| crystal | method | remark | calculated slab band-gap energy [eV] |
|---|---|---|---|
| amorphous-SiO2/mostly crystalline HfO2 interface with an oxide layer of Eu and La in a 75:25 ratio | r²SCAN with HSE06's opening | a learned potential made the glass; 4f levels left out | 5.091 |